DFT results

According to r2SCAN meta-GGA, ThB2C2 (space group P4/mbm) has a unit cell volume of 111.4 Å³ and a number of formula units Z of 2.
According to vdW-DF3-opt1, ZnHgTe2 (space group P3m1) has a volume of the unit cell of 253.5 Å³ and a number of formula units Z of 2.
According to rev-vdW-DF2, RhGaF6 (space group R-3) has a unit cell volume (hexagonal axes, Z = 3) of 279.0 Å³.
According to HSE06+D3, defect stannite mercury thiogallate has a unit cell volume (Z = 2) of 302.1 Å³.
According to PET-OMAD-S (machine-learned potential), GaRhCaSr (space group R3m) has a volume of the conventional unit cell (hexagonal axes, 12 atoms) of 359.3 Å³.
According to HSE06 hybrid DFT, ZnMn4Hf (space group F-43m) has a volume of the conventional unit cell of 303.5 Å³ and a number of formula units Z of 4.
According to HSE06 hybrid DFT, AlCu2S3 (space group Cm) has a volume of the conventional unit cell of 221.0 Å³ and a number of atoms in the cell of 12.
At the PET-OMat-S (machine-learned potential) level, Cs2GeCl3I3 (space group R3m) shows a unit cell volume (hexagonal axes) of 1119 Å³ and a number of atoms in the cell of 27.
At the DFT (PBE) level, Cd6S3Se2Te (space group P4/mmm) shows a volume of the conventional unit cell of 279.0 Å³, a number of atoms in the cell of 12 and a volume per atom of 23.25 Å³.
At the DFT (PBEsol) level, LiBiO3 (lithium bismuthate) (space group R-3c) shows a unit cell volume (hexagonal axes, Z = 6) of 373.7 Å³ and a volume per atom of 12.46 Å³.
At the MACE-MPA-0 (machine-learned potential) level, ordered Hg0.5Zn0.5S0.5Se0.5 (space group P3m1) shows a unit cell volume (4 atoms) of 101.4 Å³.
At the DFT-LDA level, Pd2AuHg (space group Fm-3m) shows a cell volume (16 atoms) of 256.2 Å³.
At the PET-OMat-S (machine-learned potential) level, Pb6Se4S (space group C2) shows a unit-cell volume (Z = 2) of 673.0 Å³ and a volume per atom of 30.59 Å³.
At the r²SCAN+rVV10 level, In3LiAs2Se2 (space group P-4m2) shows a conventional cell volume (Z = 1) of 215.5 Å³.
At the GFN1-xTB (tight binding) level, hexagonal diamond silicon (space group P6_3/mmc) shows a cell volume (4 atoms) of 88.11 Å³.
At the HSE06 hybrid DFT level, LuTl2NaF6 (space group Fm-3m) shows a volume of the unit cell (Z = 4) of 698.4 Å³ and a volume per atom of 17.46 Å³.
At the DFT (PBEsol) level, Hf5Ga2C3 (space group R-3m) shows a cell volume V (hexagonal axes, Z = 3) of 455.8 Å³ and a volume per atom of 15.19 Å³.
At the DFT (PBEsol) level, Ca3SiSe (space group Imma) shows a unit-cell volume of 597.8 Å³, a number of formula units Z of 4 and a volume per atom of 29.89 Å³.
According to r²SCAN+rVV10, KTe3 (space group Cmcm) has a unit cell volume of 578.7 Å³ and a number of formula units Z of 4.
At the r2SCAN meta-GGA level, GeTiO4 (space group P312) shows a unit cell volume (12 atoms) of 252.9 Å³.
At the DFT (PBEsol) level, ZrN (space group P63/mmc) shows a cell volume V (8 atoms) of 96.27 Å³.
At the r²SCAN+rVV10 level, Sn2O(C4O4)·H2O (space group C2/m) shows a unit-cell volume of 685.4 Å³ and a number of atoms in the cell of 56.
According to DFT (PBEsol), AgCaSb (space group F-43m) has a unit cell volume (12 atoms) of 303.5 Å³.
At the r²SCAN+rVV10 level, Ga2TeS2 (space group Cc) shows a cell volume V of 496.8 Å³, a number of formula units Z of 4 and a volume per atom of 24.84 Å³.
At the revPBE level, xenotime yttrium phosphate shows a volume of the unit cell of 301.4 Å³ and a number of formula units Z of 4.
According to r2SCAN meta-GGA, Ta2O5 (space group C2/m) has a unit cell volume (Z = 2) of 193.3 Å³.
At the DFT (PBEsol) level, Ir2PtAl3 (space group P4/mmm) shows a unit cell volume (Z = 1) of 82.76 Å³.
According to r²SCAN+rVV10, Bi2La5Sb2 (space group C2/m) has a cell volume of 686.5 Å³ and a number of formula units Z of 2.
According to MACE-MPA-0 (machine-learned potential), AuCrTe2 (space group P-3m1) (remark: not the ground state) has a unit cell volume of 96.01 Å³, a number of formula units Z of 1 and a volume per atom of 24.00 Å³.
At the DFT (PBE) level, CrNbN2 (space group Pmm2) shows a cell volume V of 38.72 Å³ and a number of formula units Z of 1.
According to r2SCAN meta-GGA, Al20V2Pr (space group Fd-3m) has a unit cell volume of 3027 Å³ and a number of atoms in the cell of 184.
According to DFT (PBEsol), Rb2Cs2OIBr (space group I4mm) has a unit cell volume (Z = 2) of 558.9 Å³ and a volume per atom of 39.92 Å³.